Calculated properties

We ran HSE06 on holes in Sc2W3O12 (Pbcn) (remark: The holes are so heavy that they may hop rather than move in bands, which the calculation assumes) and found that its highest power factor over relaxation time (300 K) is 6.2 ×10¹⁰ W/(m K² s), its highest power factor over relaxation time (600 K) is 7.9 ×10¹⁰ W/(m K² s) and its highest power factor over relaxation time (900 K) is 8.5 ×10¹⁰ W/(m K² s).
We ran HSE06 + spin-orbit coupling on holes in ordered Sn₀.₂₅Ge₀.₇₅Te (Pmn2₁, orthorhombic) and found that its highest power factor over relaxation time (with a coefficient of at least 100 microvolt per K, 300 K) is 16 ×10¹⁰ W/(m K² s).
When holes in itsiite (Ba₂CaSi₄B₂O₁₄) is calculated with r2SCAN + spin-orbit coupling (remark: The holes are so heavy that they may hop rather than move in bands, which the calculation assumes), the highest power factor over relaxation time (300 K) is 1.2 ×10¹⁰ W/(m K² s), the highest power factor over relaxation time (600 K) is 2.6 ×10¹⁰ W/(m K² s) and the highest power factor over relaxation time (900 K) is 2.7 ×10¹⁰ W/(m K² s).
We ran r2SCAN + spin-orbit coupling on holes in SrZr₄(PO₄)₆ (R3̄, rhombohedral) (remark: The holes are so heavy that they may hop rather than move in bands, which the calculation assumes) and found that its highest power factor over relaxation time (300 K) is 3.4 ×10¹⁰ W/(m K² s), its highest power factor over relaxation time (600 K) is 3.3 ×10¹⁰ W/(m K² s) and its highest power factor over relaxation time (900 K) is 3.4 ×10¹⁰ W/(m K² s).
When electrons in Zn₂P₂S₆ (C2/m, monoclinic) is calculated with HSE06 + spin-orbit coupling, the highest power factor over relaxation time (300 K) is 22 ×10¹⁰ W/(m K² s), the highest power factor over relaxation time (600 K) is 54 ×10¹⁰ W/(m K² s) and the highest power factor over relaxation time (900 K) is 80 ×10¹⁰ W/(m K² s).
We ran r2SCAN + spin-orbit coupling on holes in ordered Ba₀.₂₅Sr₀.₇₅ZrO₃ (Pm, monoclinic) and found that its highest power factor over relaxation time (300 K) is 25 ×10¹⁰ W/(m K² s), its highest power factor over relaxation time (600 K) is 40 ×10¹⁰ W/(m K² s) and its highest power factor over relaxation time (900 K) is 46 ×10¹⁰ W/(m K² s).
When holes in Cu₂ZnSnTe₂Se₂ (C2, monoclinic) is calculated with r2SCAN + spin-orbit coupling (remark: The undoped crystal's own electrons and holes change the coefficient by 10 μV/K or more up to 10¹⁹ per cm³ at 300 K, up to 10²⁰ at 600 K and up to 10²⁰ at 900 K, and the second set's often at heavier doping and lower temperature too. Those values, of which some even have their sign reversed, hang on the gap, and on giving electrons and holes the same relaxation time. r2SCAN usually makes a gap too narrow. HSE06 gives these bands a gap of 0.50 eV), the highest power factor over relaxation time (300 K) is 8.6 ×10¹⁰ W/(m K² s), the highest power factor over relaxation time (600 K) is 30 ×10¹⁰ W/(m K² s) and the highest power factor over relaxation time (900 K) is 54 ×10¹⁰ W/(m K² s).
When holes in Hf3TiO8 (P-1) is calculated with r2SCAN + spin-orbit coupling, the highest power factor over relaxation time (300 K) is 14 ×10¹⁰ W/(m K² s), the highest power factor over relaxation time (600 K) is 25 ×10¹⁰ W/(m K² s) and the highest power factor over relaxation time (900 K) is 33 ×10¹⁰ W/(m K² s).
When holes in CaCrO₄ (I4₁/amd, tetragonal) is calculated with HSE06 + spin-orbit coupling, the highest power factor over relaxation time (300 K) is 12 ×10¹⁰ W/(m K² s), the highest power factor over relaxation time (600 K) is 32 ×10¹⁰ W/(m K² s) and the highest power factor over relaxation time (900 K) is 41 ×10¹⁰ W/(m K² s).
We ran r2SCAN + spin-orbit coupling on holes in Ba₃Si₄P₆ (P2₁/m, monoclinic) (remark: The undoped crystal's own electrons and holes change the coefficient by 10 μV/K or more up to 10¹⁹ per cm³ at 900 K, and the second set's often at heavier doping and lower temperature too. Those values hang on the gap, and on giving electrons and holes the same relaxation time. r2SCAN usually makes a gap too narrow. HSE06 gives these bands a gap of 1.08 eV) and found that its highest power factor over relaxation time (300 K) is 4.0 ×10¹⁰ W/(m K² s), its highest power factor over relaxation time (600 K) is 12 ×10¹⁰ W/(m K² s) and its highest power factor over relaxation time (900 K) is 19 ×10¹⁰ W/(m K² s).
When electrons in SeO2 (P42/mbc) is calculated with HSE06 + spin-orbit coupling, the highest power factor over relaxation time (300 K) is 10 ×10¹⁰ W/(m K² s), the highest power factor over relaxation time (600 K) is 20 ×10¹⁰ W/(m K² s) and the highest power factor over relaxation time (900 K) is 29 ×10¹⁰ W/(m K² s).
We ran r2SCAN + spin-orbit coupling on holes in Ca4AsPO (I4mm) and found that its highest power factor over relaxation time (with a coefficient of at least 100 microvolt per K, 300 K) is 6.8 ×10¹⁰ W/(m K² s).
When holes in hexagonal Dy₂O₃ is calculated with HSE06, the highest power factor over relaxation time (300 K) is 14 ×10¹⁰ W/(m K² s), the highest power factor over relaxation time (600 K) is 40 ×10¹⁰ W/(m K² s) and the highest power factor over relaxation time (900 K) is 64 ×10¹⁰ W/(m K² s).
When electrons in ErBi₂O₄I (P4/mmm, tetragonal) is calculated with HSE06, the highest power factor over relaxation time (300 K) is 2.2 ×10¹⁰ W/(m K² s), the highest power factor over relaxation time (600 K) is 6.1 ×10¹⁰ W/(m K² s) and the highest power factor over relaxation time (900 K) is 11 ×10¹⁰ W/(m K² s).
We ran r2SCAN + spin-orbit coupling on electrons in KLi6TaO6 (R-3m) and found that its highest power factor over relaxation time (300 K) is 11 ×10¹⁰ W/(m K² s), its highest power factor over relaxation time (600 K) is 10 ×10¹⁰ W/(m K² s) and its highest power factor over relaxation time (900 K) is 8.0 ×10¹⁰ W/(m K² s).
When holes in Sr₃SiO₅ (P4/ncc, tetragonal) is calculated with r2SCAN + spin-orbit coupling, the highest power factor over relaxation time (300 K) is 46 ×10¹⁰ W/(m K² s), the highest power factor over relaxation time (600 K) is 65 ×10¹⁰ W/(m K² s) and the highest power factor over relaxation time (900 K) is 72 ×10¹⁰ W/(m K² s).